First-principles data

Compound	Symmetry	Method	Energy above the ground-state hull [meV/atom]	Cohesive energy [eV/atom]	DOS at EF [per eV per atom]	Band-structure Sommerfeld coefficient γ_band [mJ/(mol K²)]	Volumetric mass density [g cm⁻³]
Mg2Cu3Si	R-3m, No. 166	DFT (r2SCAN)	19	3.52	0.24	3.36	5.30